| formula | symmetry | functional | remark | magnetic moment [μB per formula unit] |
|---|---|---|---|---|
| Ni4ZnO8 (nickel zinc oxide) | No. 166 | r2SCAN-L | other calculations of this phase find no net moment | 1.88 |
| WCl4 (tungsten chloride) | No. 12 | PBE0 | - | 0.00 |
| Ca3Hg | Pnma | r2SCAN | the magnetic order is undecided | 0.0 |
| Hf2CrN (hafnium chromium nitride) | No. 71 | r2SCAN | doubtful: the run may have ended in a false, metastable or unconverged electronic or spin state; another spin order may be lower | 0.98 |